Calculations on MgNi4O8 (R-3m) (at 600 K) with r²SCAN+U yield a phonon thermal conductivity along the a axis of 19 W/(m·K), a b-direction phonon thermal conductivity k_ph of 19 W/(m·K) and a κ_ph ∥ c of 4.2 W/(m·K). Calculations on SrCaY4S8 (R3m) (at 600 K) with r²SCAN+rVV10 yield a κ_lat of 2.1 W/(m·K), a phonon thermal conductivity of the isotopically pure crystal of 2.1 W/(m·K), a lattice thermal conductivity κ_L for 100 nm grains of 1.5 W/(m·K), a lattice component of thermal diffusivity of 1.4 mm²/s, a ρc_v of 1.48 MJ/(m³ K) and a heat-capacity-weighted anharmonic phonon linewidth as a percentage of frequency of 3.0.